Calculated properties

matlockite-type bismuth oxychloride; DD-RSH-CAM with spin-orbit coupling; calculated excess of the smallest direct bandgap over the fundamental bandgap at the DD-RSH-CAM level: 0.56 eV
hexagonal lanthanum oxysulfide; DD-RSH-CAM with spin-orbit coupling; calculated excess of the smallest direct bandgap over the fundamental bandgap at the DD-RSH-CAM level: 0.42 eV
MgCl6 in P-1; DD-RSH-CAM; calculated excess of the smallest direct bandgap over the fundamental bandgap at the DD-RSH-CAM level: 0.17 eV
Rb3AlO3 in C2/m; DD-RSH-CAM with spin-orbit coupling; calculated excess of the smallest direct bandgap over the fundamental bandgap at the DD-RSH-CAM level: 0.00 eV
zircon-type yttrium arsenate; DD-RSH-CAM with spin-orbit coupling; calculated excess of the smallest direct bandgap over the fundamental bandgap at the DD-RSH-CAM level: 0.00 eV
monoclinic bismuth oxide; DD-RSH-CAM with spin-orbit coupling; calculated excess of the smallest direct bandgap over the fundamental bandgap at the DD-RSH-CAM level: 0.21 eV
Ag2InGaTe2Se2 in C2; DD-RSH-CAM with spin-orbit coupling; calculated excess of the smallest direct bandgap over the fundamental bandgap at the DD-RSH-CAM level: 0.00 eV
2H-YCuO2; DD-RSH-CAM with spin-orbit coupling; calculated excess of the smallest direct bandgap over the fundamental bandgap at the DD-RSH-CAM level: 0.15 eV
BaCaSi in P4/nmm; DD-RSH-CAM with spin-orbit coupling; calculated excess of the smallest direct bandgap over the fundamental bandgap at the DD-RSH-CAM level: 0.00 eV
Cs4WS5 in P21/m; DD-RSH-CAM with spin-orbit coupling; calculated excess of the smallest direct bandgap over the fundamental bandgap at the DD-RSH-CAM level: 0.08 eV